Boltzmann equation in the hybrid HSE06, with Ru's mass set to 39.2 predicts that FeSi-type ruthenium monosilicide (temperature: 300, mass of: Ru, mass: 39.2) has a HSE06 Boltzmann-transport mean phonon thermal conductivity at 300 K with mass substitution on one element of 24.42 W/(m·K), a phonon thermal conductivity κ<sub>ph</sub> in the best heat-conducting direction at 300 K from HSE06 Boltzmann transport, with the mass of one atomic species altered of 24.42 W/(m·K), a lowest directional κ<sub>L</sub> at 300 K from the HSE06 phonon Boltzmann transport equation with one element's mass modified of 24.42 W/(m·K), a phonon thermal conductivity anisotropy (highest/lowest direction) at 300 K from the Boltzmann equation in HSE06, with mass substitution on one element of 1.00, an isotopically pure κ<sub>lat</sub> at 300 K (orientational average, phonon BTE, HSE06, mass substitution on one element) of 25.67 W/(m·K) and a mean relative phonon linewidth at 300 K (BTE, HSE06, one element's mass changed) of 0.42 %.